DFT results

With rev-vdW-DF2, we obtain for Cd4Hg2SeSTe4 [C2, #5] a unit cell volume of 803.5 Å³ and a number of atoms in the cell of 24.

Calculations on AgMgAuSn [F-43m, #216] with SevenNet-0 (machine-learned potential) yield a conventional cell volume of 320.3 Å³ and a number of formula units Z of 4.

Calculations on Ca2Cr2Si2C [I4/mmm, #139] with r2SCAN+rVV10 yield a unit cell volume of 240.0 Å³ and a number of formula units Z of 2.

With r²SCAN, we obtain for AgSn2As2 [R-3m, #166] a unit cell volume (hexagonal axes) of 357.7 Å³ and a number of formula units Z of 3.

Calculations on Hf2RuRh [P4/mmm, #123] with MACE-MPA-0 (machine-learned potential) yield a unit cell volume of 69.10 Å³ and a number of formula units Z of 1.

With r2SCAN+rVV10, we obtain for NaSrGe2O6 [Fm-3m, #225] a unit cell volume of 424.8 Å³, a number of formula units Z of 4 and a volume per atom of 10.62 Å³.

With PET-OMAD-S (machine-learned potential), we obtain for Ni2PdSn [P4/mmm, #123] a unit cell volume of 54.23 Å³ and a number of atoms in the cell of 4.

Calculations on NaPb2NbO5 [P4mm, #99] with vdW-DF-cx yield a volume of the unit cell of 142.4 Å³ and a number of atoms in the cell of 9.